We ran r2SCAN meta-GGA on orthorhombic Ca5PtAu2 [Pbam] and found that its least plasma energy over polarisations is 2.60 eV, its ratio of the second-greatest to the greatest of the three principal plasma energies is 0.97, its share of sunlight that a flat surface absorbs is 37 %, its transmittance of daylight through a film 10 nm thick is 43 %, its plasmonic quality −ε1/ε2 at 633 nm is 0.83 and its reflectance at 633 nm is 66 %. We ran r2SCAN meta-GGA on cubic La4O3N [Pm-3m] and found that its least plasma energy over polarisations is 5.57 eV, its ratio of the second-greatest to the greatest of the three principal plasma energies is 1, its share of sunlight that a flat surface absorbs is 31 %, its transmittance of daylight through a film 10 nm thick is 82 %, its plasmonic quality −ε1/ε2 at 633 nm is 2.44 and its reflectance at 633 nm is 73 %. When B19 WIr (wavelength: 555, thickness: 200) is calculated with DFT (PBEsol), the least plasma energy over polarisations is 6.24 eV, the ratio of the second-greatest to the greatest of the three principal plasma energies is 0.97, the reflectance at 555 nm is 53 %, the plasmonic quality −ε1/ε2 at 555 nm is 0.00, the lightness L* is 77.7 and the redness a* is -1. When rhombohedral LiCu3S8 [R-3] is calculated with r2SCAN meta-GGA, the least plasma energy over polarisations is 3.44 eV, the ratio of the second-greatest to the greatest of the three principal plasma energies is 1, the share of sunlight that a flat surface absorbs is 54 %, the transmittance of daylight through a film 10 nm thick is 86 %, the plasmonic quality −ε1/ε2 at 633 nm is 0.00 and the reflectance at 633 nm is 18 %.